First-principles data

| Crystal | Space group | Case | Functional | Result |
|---|---|---|---|---|
| rhombohedral Ti₂W₅ | R3̄m | - | EAM (force field) | frequency of the lowest Γ-point optical mode (negative values denote imaginary frequencies) 119.3 1/cm |
| stannite Cu2HgSnSe4 | I-42m | - | PBEsol | frequency of the lowest Γ-point optical mode (negative values denote imaginary frequencies) 36.16 1/cm |
| V₂AlC MAX phase | - | ε = +4.5% along [11̄00], all other strain components zero | PBEsol | frequency of the lowest Γ-point optical mode (negative values denote imaginary frequencies) 104.5 1/cm |
| monoclinic AsSeBr | P2₁/m | - | r2SCAN+D3(BJ)-ATM | frequency of the lowest Γ-point optical mode (negative values denote imaginary frequencies) 42.42 1/cm; mean high-frequency relative permittivity 9.054; long-wavelength refractive index n_∞ averaged over polarisation directions 3.009 |